We ran r2SCAN on Ba3In2Sn2 (#12) and found that its E_above_hull is 69 meV per atom, its cohesive energy is 3.19 eV per atom, its density of states at the Fermi level is 0.53 per eV per atom, its unenhanced Sommerfeld coefficient γ is 8.68 mJ/(mol K²), its volumetric mass density is 5.42 g/cm3 and its ΔE_f with SOC is -0.700 eV per atom.
We ran r2SCAN on ZrTi2AuC (P4/mmm) and found that its E_above_hull is 51 meV per atom, its cohesive energy is 5.90 eV per atom, its density of states at the Fermi level is 0.40 per eV per atom, its unenhanced Sommerfeld coefficient γ is 4.75 mJ/(mol K²), its volumetric mass density is 8.35 g/cm3 and its ΔE_f with SOC is -0.702 eV per atom.
We ran r2SCAN on CaY7 (#225) and found that its E_above_hull is 97 meV per atom, its cohesive energy is 3.77 eV per atom, its density of states at the Fermi level is 1.00 per eV per atom, its unenhanced Sommerfeld coefficient γ is 18.88 mJ/(mol K²) and its volumetric mass density is 3.96 g/cm3.
We ran r2SCAN on Ba2Rh3PdSb4 (#115) and found that its E_above_hull is 29 meV per atom, its cohesive energy is 4.27 eV per atom, its density of states at the Fermi level is 0.56 per eV per atom, its unenhanced Sommerfeld coefficient γ is 13.3 mJ/(mol K²), its volumetric mass density is 8.32 g/cm3 and its ΔE_f with SOC is -0.798 eV per atom.
We ran r2SCAN on Hf4Al3 (P6/mmm) and found that its E_above_hull is 0.0 meV per atom, its cohesive energy is 5.62 eV per atom, its density of states at the Fermi level is 0.33 per eV per atom, its unenhanced Sommerfeld coefficient γ is 5.46 mJ/(mol K²), its volumetric mass density is 9.89 g/cm3 and its ΔE_f with SOC is -0.446 eV per atom. Measurements on it find a density of 9.844 g/cm³ (X-ray).
When La4SnSi (P21/m) is calculated with r2SCAN, the E_above_hull is 62 meV per atom, the cohesive energy is 4.57 eV per atom, the density of states at the Fermi level is 0.89 per eV per atom, the unenhanced Sommerfeld coefficient γ is 12.66 mJ/(mol K²), the volumetric mass density is 6.21 g/cm3 and the ΔE_f with SOC is -0.634 eV per atom.
When LaRu2C2 (Fddd) is calculated with r2SCAN, the E_above_hull is 40 meV per atom, the cohesive energy is 6.55 eV per atom, the density of states at the Fermi level is 0.51 per eV per atom, the unenhanced Sommerfeld coefficient γ is 6.00 mJ/(mol K²) and the volumetric mass density is 8.59 g/cm3.
We ran r2SCAN on Ir2SnP (#14) and found that its E_above_hull is 2 meV per atom, its cohesive energy is 5.67 eV per atom, its density of states at the Fermi level is 0.03 per eV per atom, its unenhanced Sommerfeld coefficient γ is 0.24 mJ/(mol K²), its volumetric mass density is 13.12 g/cm3 and its ΔE_f with SOC is -0.420 eV per atom.
When K3CaCe2O6 (#12) is calculated with r2SCAN+U, the E_above_hull is 0.0 meV per atom, the density of states at the Fermi level is 0.66 per eV per atom, the unenhanced Sommerfeld coefficient γ is 18.6 mJ/(mol K²) and the volumetric mass density is 4.35 g/cm3.
We ran r2SCAN+rVV10 on Rb4Np3HfS8 (#166) and found that its E_above_hull is 30 meV per atom, its cohesive energy is 4.93 eV per atom, its density of states at the Fermi level is 0.17 per eV per atom, its unenhanced Sommerfeld coefficient γ is 6.4 mJ/(mol K²), its volumetric mass density is 5.71 g/cm3 and its ΔE_f with SOC is -1.778 eV per atom.
We ran r2SCAN on MgRh8 (#139) and found that its E_above_hull is 78 meV per atom, its cohesive energy is 5.08 eV per atom, its density of states at the Fermi level is 1.35 per eV per atom, its unenhanced Sommerfeld coefficient γ is 28.62 mJ/(mol K²) and its volumetric mass density is 11.16 g/cm3.
We ran r2SCAN on CaMn4Sb12 (Im-3) and found that its E_above_hull is 78 meV per atom, its cohesive energy is 2.85 eV per atom, its density of states at the Fermi level is 0.42 per eV per atom, its unenhanced Sommerfeld coefficient γ is 16.7 mJ/(mol K²), its volumetric mass density is 6.47 g/cm3 and its ΔE_f with SOC is -0.168 eV per atom.
We ran r2SCAN on Ca2Sc3Sn4 (P21/c) and found that its E_above_hull is 0.0 meV per atom, its cohesive energy is 4.03 eV per atom, its density of states at the Fermi level is 0.27 per eV per atom, its unenhanced Sommerfeld coefficient γ is 5.76 mJ/(mol K²), its volumetric mass density is 4.88 g/cm3 and its ΔE_f with SOC is -0.776 eV per atom.
We ran r2SCAN on Y13Mg2 (#2) and found that its E_above_hull is 56 meV per atom, its cohesive energy is 3.77 eV per atom, its density of states at the Fermi level is 0.82 per eV per atom, its unenhanced Sommerfeld coefficient γ is 28.9 mJ/(mol K²) and its volumetric mass density is 4.16 g/cm3.
We ran r2SCAN+rVV10 on GaSnSe3 (#36) and found that its E_above_hull is 66 meV per atom, its cohesive energy is 3.43 eV per atom, its density of states at the Fermi level is 0.25 per eV per atom, its unenhanced Sommerfeld coefficient γ is 2.95 mJ/(mol K²), its volumetric mass density is 5.35 g/cm3 and its ΔE_f with SOC is -0.509 eV per atom.
We ran r2SCAN on Nb2CoPt5 (#38) and found that its E_above_hull is 33 meV per atom, its cohesive energy is 6.37 eV per atom, its density of states at the Fermi level is 0.38 per eV per atom, its unenhanced Sommerfeld coefficient γ is 7.28 mJ/(mol K²), its volumetric mass density is 16.63 g/cm3 and its ΔE_f with SOC is -0.602 eV per atom.
We ran r2SCAN on Ra2BiO4 (#139) and found that its E_above_hull is 0.0 meV per atom, its cohesive energy is 4.50 eV per atom, its density of states at the Fermi level is 0.11 per eV per atom, its unenhanced Sommerfeld coefficient γ is 1.89 mJ/(mol K²), its volumetric mass density is 8.92 g/cm3 and its ΔE_f with SOC is -2.068 eV per atom.
When LaRhPtAl5 (#44) is calculated with r2SCAN, the E_above_hull is 23 meV per atom, the cohesive energy is 5.03 eV per atom, the density of states at the Fermi level is 0.32 per eV per atom, the unenhanced Sommerfeld coefficient γ is 5.92 mJ/(mol K²), the volumetric mass density is 6.41 g/cm3 and the ΔE_f with SOC is -0.903 eV per atom.
We ran r2SCAN on Mn2Pd9Bi (#123) and found that its E_above_hull is 6 meV per atom, its cohesive energy is 4.12 eV per atom, its density of states at the Fermi level is 0.63 per eV per atom, its unenhanced Sommerfeld coefficient γ is 17.9 mJ/(mol K²), its volumetric mass density is 11.3 g/cm3 and its ΔE_f with SOC is -0.300 eV per atom.
We ran r2SCAN on TiVTc2 (#225) and found that its E_above_hull is 6 meV per atom, its cohesive energy is 5.97 eV per atom, its density of states at the Fermi level is 0.71 per eV per atom, its unenhanced Sommerfeld coefficient γ is 6.68 mJ/(mol K²) and its volumetric mass density is 8.66 g/cm3.
We ran r2SCAN on V3Cr3Ge2 (#155) and found that its E_above_hull is 41 meV per atom, its cohesive energy is 4.24 eV per atom, its density of states at the Fermi level is 0.44 per eV per atom, its unenhanced Sommerfeld coefficient γ is 8.32 mJ/(mol K²) and its volumetric mass density is 7.51 g/cm3.
When Mn5Al (#65) is calculated with r2SCAN, the E_above_hull is 17 meV per atom, the cohesive energy is 3.40 eV per atom, the density of states at the Fermi level is 0.59 per eV per atom, the unenhanced Sommerfeld coefficient γ is 8.40 mJ/(mol K²) and the volumetric mass density is 5.68 g/cm3.
When LaCo2Sn2 (#12) is calculated with r2SCAN, the E_above_hull is 136 meV per atom, the cohesive energy is 4.28 eV per atom, the density of states at the Fermi level is 0.52 per eV per atom, the unenhanced Sommerfeld coefficient γ is 6.10 mJ/(mol K²), the volumetric mass density is 7.78 g/cm3 and the ΔE_f with SOC is -0.301 eV per atom.
We ran r2SCAN on Ba3Mg7In2 (P2/m) and found that its E_above_hull is 84 meV per atom, its cohesive energy is 2.08 eV per atom, its density of states at the Fermi level is 0.62 per eV per atom, its unenhanced Sommerfeld coefficient γ is 17.4 mJ/(mol K²) and its volumetric mass density is 3.40 g/cm3.